DFT results

When the P 2p photoelectron line of monoclinic MnPS3 (#12) (reference: CoP, in space group 62) is calculated with r2SCAN meta-GGA, the binding energy relative to the valence band maximum is 130.92 eV, the core-level shift (CLS) is 1.42 eV, the initial-state contribution to the core-level shift is 0.46 eV and the core-level shift due to final-state effects is 0.96 eV.
We ran evGW0@r²SCAN on monoclinic Cs2Hg2Br2I3Cl (#6) (+1.6% axial strain along [001] at fixed cross-section) (remark: doubtful: the cell may not be fully relaxed) and found that its calculated energy gap is 4.2 eV.
We ran r²SCAN+rVV10 on Bi2Hg4TaF12 (P1) and found that its lowest plasma energy Ep over electric-field directions is 0.00 eV, its intermediate principal plasma energy normalized to the largest is 0.59, its planar-surface αs is 54 %, its visible light transmittance of a film 10 nm thick is 81 %, its −Re(ε)/Im(ε) at a wavelength of 633 nm is 0.82 and its reflectivity R(λ = 633 nm) is 50 %.
We ran r²SCAN+U shifted to the HSE06 gap on cubic Rb2CdMnF6 (#225) and found that its photon energy at which the direct absorption coefficient reaches 10 μm⁻¹ is 5.62 eV, its absorption coefficient at 589 nm from direct transitions is 0.00 per μm and its ideal solar cell efficiency for a 0.5 μm thick absorber with direct absorption only is 0.0 %.